Simulation summary

La6Cu2SiGeSe14 (space group P3), -1.2% uniaxial strain along [1-100] | DFT-PBEsol | softest optical mode frequency at q = 0 (negative if unstable): 44.18 cm-1
VNbC2 (space group No. 187), at the lattice parameters of TaNbC2 | HISS | softest optical mode frequency at q = 0 (negative if unstable): 237.7 cm-1
Hf2Ga (space group No. 139) | DFT-PBEsol | softest optical mode frequency at q = 0 (negative if unstable): 126.8 cm-1
LaTiCu2Ga (space group No. 119) | PET-MAD-S 1.6 (machine-learned potential) | softest optical mode frequency at q = 0 (negative if unstable): 96.86 cm-1
wurtzite GaN (space group P63mc), +3% biaxial strain in the (11-20) plane | DFT-r2SCAN | softest optical mode frequency at q = 0 (negative if unstable): 140.9 cm-1 | relative permittivity ε_r (electronic contribution, averaged over directions): 5.686 | average κ_L at 300 K: 152.2 W/m-K | lattice thermal conductivity perpendicular to the c axis at 300 K: 158.1 W/m-K | κ_L,c(300 K): 140.5 W/m-K | lattice thermal conductivity (κ_xx + κ_yy + κ_zz)/3 at 300 K with one isotope per element: 195.7 W/m-K [experiment: GaN (P63mc): thermal conductivity = 2 W/(cm K) (single crystal, 1e+18 carriers per cm³, in the basal plane, 298 K, n-type, laser flash); unstrained GaN (P63mc): electronic permittivity = 5.5; unstrained GaN (wurtzite, P63mc): thermal conductivity = 2 W/(cm K), thermal conductivity = 225 W/(m K) (along c, low defect density, natural isotopes)]
La2PtGe (space group No. 38) | DFT-PBEsol | softest optical mode frequency at q = 0 (negative if unstable): 69.30 cm-1 | total EPC strength λ: 0.435 | electronic MFP λ_e (T = 300 K): 4.998 nm
La3Ga2 (space group No. 139), (001) in-plane biaxial strain of +3% | DFT-PBEsol | softest optical mode frequency at q = 0 (negative if unstable): 41.89 cm-1
Ag2AuTlTiO4 (space group No. 111) | DFT-r2SCAN | softest optical mode frequency at q = 0 (negative if unstable): -111.8 cm-1